Simulation summary

Crystal; Space group; Functional; Remark; Result
BBePaW; P2₁2₁2₁; DFT-PBEsol; -; magnetic moment 0.00 μB/formula unit
BiRhS; P2₁3; r2SCAN+rVV10; -; magnetic moment 0.00 μB/formula unit
BaF₄Mn; Cmc2₁; DFT-PBEsol; in its own antiferromagnetic order; total magnetic moment 0.00 μB per formula unit
BeRe₂Si₃; Amm2; DFT (r2SCAN); -; total magnetic moment per formula unit 0.00 μB
Cr₂Hf₃N₅; R3̄m; DFT-PBEsol; another spin order may be lower; magnetic moment 3.78 μB/formula unit
EuGeS₄Zn; Fddd; r2SCAN+rVV10; -; net magnetic moment per formula unit 3.52 μB
BaCaRu2O6; Imm2; DFT-PBE; another spin order may be lower; total magnetic moment 3.94 μB per formula unit
Fe5Co2Ni3; P4/mmm; DFT (LDA); another spin order may be lower; magnetic moment per formula unit 13.52 μB
LaPdAu; Pnma; DFT (r2SCAN); -; net magnetic moment 0.00 μB per formula unit
CuNi; C2/m; WC; -; net moment per formula unit 0.19 μB
B₁₂Nb₁₁W; Imm2; DFT (r2SCAN); -; total magnetic moment 0.00 μB/formula unit
Fe₅IrTi₆; Immm; DFT (r2SCAN); -; total magnetic moment 1.29 μB/formula unit